| formula | symmetry | method | remark | result |
|---|---|---|---|---|
| Mn2CaN2 | P-4m2, no. 115 | r2SCAN meta-GGA | - | largest atom-resolved magnetic moment 3.37 μ_B; μ_0M_s 0.00 T |
| CeAgRb2F6 | Fm-3m, no. 225 | r2SCAN+U | - | theoretical density 4.35 g/cm3; E_hull (compound itself excluded from the hull) 158 meV/atom |
| WBa2O5 | Pnma, no. 62 | r2SCAN meta-GGA | without LO-TO splitting | highest phonon wavenumber at q = 0 (without LO–TO splitting) 842 1/cm |
| MoMgLi6O6F2 | Immm, no. 71 | r2SCAN meta-GGA | - | compression modulus 101 GPa |